| formula | space group | theory | result |
|---|---|---|---|
| Y$_{2}$Si$_{2}$O$_{7}$ | Fd$\bar{3}$m, #227 | PET-MAD-S 1.6 (machine-learned potential) | unit cell volume (88 atoms) 890.4 Å³ |
| BaMg2N2 | P-3m1 | PET-OMAD-S (machine-learned potential) | unit-cell volume 77.94 Å³; number of formula units Z 1 |
| Nb$_{2}$TiAg$_{2}$O$_{6}$F$_{4}$ | Pc, #7 | r²SCAN | unit cell volume (Z = 2) 380.1 Å³; volume per atom 12.67 Å³ |
| AlIn$_{3}$Sb$_{2}$As$_{2}$ | Pmm2, #25 | GGA-PBEsol | cell volume V (8 atoms) 238.8 Å³ |
| SnCoBr$_{5}$F | P2$_{1}$, #4 | r²SCAN+U | unit cell volume 472.6 Å³; number of atoms in the cell 16 |
| La$_{4}$O$_{4}$TeS$_{2}$ | Amm2, #38 | r²SCAN | cell volume (22 atoms) 471.9 Å³ |
| Sn$_{2}$Cu$_{2}$AgAu$_{3}$ | Pm, #6 | GGA-PBE | volume of the unit cell 145.9 Å³; number of formula units Z 1 |
| InLaSrO$_{4}$ | I4mm, #107 | TPSS | cell volume V 217.4 Å³; number of formula units Z 2; volume per atom 15.53 Å³ |
| PbSiAs$_{2}$ | R3m, #160 | SCAN | unit-cell volume (hexagonal axes, 12 atoms) 325.3 Å³ |
| Ni$_{5}$Y | P6/mmm, #191 | r²SCAN+rVV10 | unit cell volume 78.60 Å³; number of atoms in the cell 6 |
| MgCs$_{2}$BrCl$_{3}$ | Immm, #71 | r²SCAN | unit cell volume 465.4 Å³; number of formula units Z 2; volume per atom 33.25 Å³ |
| Pb$_{2}$CGe | R3m, #160 | PET-OMat-S (machine-learned potential) | unit cell volume (hexagonal axes) 277.0 Å³; number of formula units Z 3 |
| Ru2Al3 | I4/mmm | PET-OMat-S (machine-learned potential) | volume of the unit cell 138.4 Å³; number of atoms in the cell 10 |
| ReKCl$_{4}$F$_{2}$ | I4/mmm, #139 | GGA-PBEsol | unit cell volume (Z = 2) 527.9 Å³ |
| WCo7 | Fm-3m | EAM (force field) | cell volume V 379.8 Å³; number of formula units Z 4; volume per atom 11.87 Å³ |
| Ga3SiCP3 | Pm | MS-B86bl | unit cell volume 139.8 Å³; number of atoms in the cell 8 |